Compound & Symmetry & Method & Maximum on-site magnetic moment [Bohr magnetons] & Saturation magnetization [T] & abs(P(E$_F$)) [%] & Energy change from FM to the most stable non-FM ordering [meV per magnetic atom] \\
\hline
Sc$_9$Ga$_3$O$_2$ & #164 & r²SCAN & 0.26 & 0.17 & 14 & 4 \\